Computed values

[r²SCAN] MgMnRhPt in F-43m: calculated VBM–CBM gap = 0.0 eV
[PBE0] CaAl2Te2Se2 in No. 30: calculated VBM–CBM gap = 3.4 eV
[r²SCAN] YTaRu4Sn2 in R-3m: calculated VBM–CBM gap = 0.0 eV
[r²SCAN] NaYCu2P2 in No. 164: calculated VBM–CBM gap = 0.0 eV
[HSE] Mg3Hf4Zr2 in No. 2, at 2 GPa: calculated VBM–CBM gap = 0.0 eV
[r²SCAN] YRhPtSi2 in No. 119: calculated VBM–CBM gap = 0.0 eV
[HSE] Rh7Ag in No. 225: calculated VBM–CBM gap = 0.0 eV
[HSE03] Zr2Nb3MoN6 in Amm2: calculated VBM–CBM gap = 0.0 eV
[HSE] sodium tetrafluoroaluminate (NaAlF4) in No. 14: calculated VBM–CBM gap = 9.4 eV
[HSE] Ra2In2O5 in No. 46: calculated VBM–CBM gap = 1.9 eV
[HSE] Cs2Ce2O5 in C2/m: calculated VBM–CBM gap = 3.8 eV
[HSE] Na6O(PO4)Cl in No. 216: calculated VBM–CBM gap = 4.1 eV
[r²SCAN] La12Rh6In in No. 204: calculated VBM–CBM gap = 0.0 eV
[r²SCAN] Nd3Tl5 in No. 63 (remark: 4f levels left out): calculated VBM–CBM gap = 0.0 eV
[r²SCAN] Sr2AuGe3 in No. 12: calculated VBM–CBM gap = 0.0 eV
[HSE] Ba2GeAs2 in No. 14: calculated VBM–CBM gap = 0.9 eV